Li2SnMn3O8 (Cc); PBE+U; unit cell volume (56 atoms): 604.2 Å³
monoclinic Hf2ZrS4Se2 (Cm); rVV10; unit cell volume: 430.4 Å³; number of atoms in the cell: 18
tetragonal RuPd8 intermetallic (I4/mmm); r2SCAN meta-GGA; unit cell volume: 269.3 Å³; number of atoms in the cell: 18
monoclinic Ca2Pd2Ag intermetallic (C2/c); MACE-MPA-0 (machine-learned potential); unit cell volume (20 atoms): 451.4 Å³
tetragonal cobalt iron chloride (CoFeCl4) (P-42c); r²SCAN+U+rVV10; unit cell volume: 295.0 Å³; number of formula units Z: 2
ReTiSe4 (Cmmm); DFT-LDA; unit cell volume: 252.3 Å³; number of formula units Z: 2; volume per atom: 21.03 Å³
cubic Nb6NiPt intermetallic (Pm-3); HSE06 hybrid DFT; unit cell volume: 133.2 Å³; number of atoms in the cell: 8; volume per atom: 16.65 Å³
trigonal GaAl2N2As (P3m1); r2SCAN meta-GGA; unit cell volume: 166.9 Å³; number of atoms in the cell: 12
hexagonal potassium thallium iodide (KTlI2) (P-6m2); r2SCAN meta-GGA; unit cell volume: 220.0 Å³; number of formula units Z: 1
Ga2In3N5 (R3m); DFT (PBEsol); unit cell volume (hexagonal axes): 414.7 Å³; number of formula units Z: 3
triclinic Au8In2Bi intermetallic (P-1); MACE-MPA-0 (machine-learned potential) (remark: doubtful); unit cell volume (11 atoms): 229.4 Å³
monoclinic Sn2Ge2Se2STe (Pm); r²SCAN+rVV10; unit cell volume: 211.2 Å³; number of formula units Z: 1
CuS2 (Pnnm); r2SCAN meta-GGA; unit cell volume (Z = 2): 98.28 Å³
SiGe7 (P-43m); Tersoff (force field); unit cell volume (8 atoms): 178.2 Å³
monoclinic CsCaSbSe4 (P21); r²SCAN+rVV10; unit cell volume (Z = 2): 466.1 Å³
rhombohedral Si7C6Ge (R3m); DFT-LDA; unit cell volume (hexagonal axes): 492.5 Å³; number of formula units Z: 3
orthorhombic Ti3Ag5 intermetallic (Amm2); HSE12 (remark: doubtful); unit cell volume (16 atoms): 282.7 Å³; volume per atom: 17.67 Å³
orthorhombic ZrSn2 intermetallic (Fddd); r2SCAN meta-GGA; unit cell volume: 547.0 Å³; number of formula units Z: 8
silver subfluoride (Ag2F); revPBE+D3(BJ); unit cell volume: 43.72 Å³; number of formula units Z: 1
tetragonal Zn2In2Se3S (P4/mmm); BLYP; unit cell volume: 188.0 Å³; number of atoms in the cell: 8
rhombohedral thallium oxide (TlO) (R-3m); HSE06+D3; unit cell volume (hexagonal axes, 12 atoms): 191.8 Å³
hexagonal Zr4GaSiC2 (P-6m2); r2SCAN meta-GGA; unit cell volume (8 atoms): 132.9 Å³; volume per atom: 16.61 Å³
MgWO4 (I41/a); MS1; unit cell volume (Z = 4): 266.4 Å³
Sc4Ti4Si3Ge (I4mm); r²SCAN+SOC; unit cell volume: 437.0 Å³; number of formula units Z: 2; volume per atom: 18.21 Å³
B2 LuHg; PBE+D3; unit cell volume (Z = 1): 47.42 Å³
tetragonal SrCaBi intermetallic (I4/mmm); r2SCAN meta-GGA; unit cell volume (12 atoms): 433.8 Å³
tetragonal gallium aluminum arsenide (GaAl2As3) (I-4m2); DFT (PBEsol); unit cell volume (12 atoms): 274.4 Å³; volume per atom: 22.86 Å³
AlAg (Pmma); MACE-MPA-0 (machine-learned potential); unit cell volume: 66.65 Å³; number of atoms in the cell: 4; volume per atom: 16.66 Å³
hexagonal RbLi4La intermetallic (P6/mmm); DFT (PBEsol); unit cell volume: 210.6 Å³; number of atoms in the cell: 6; volume per atom: 35.09 Å³
tetragonal Na2Cd2AsP (P-4m2); PET-MAD-S 1.6 (machine-learned potential); unit cell volume: 134.0 Å³; number of formula units Z: 1
rhombohedral Ta2IrCo3 intermetallic (R-3m); r2SCAN meta-GGA (remark: doubtful: the cells may be in different spin or electronic states, so their differences needn't come from the stated change); unit cell volume (hexagonal axes, Z = 3): 246.2 Å³
tetragonal MgPt2Cd intermetallic (I4/mmm); r2SCAN meta-GGA; unit cell volume: 130.4 Å³; number of formula units Z: 2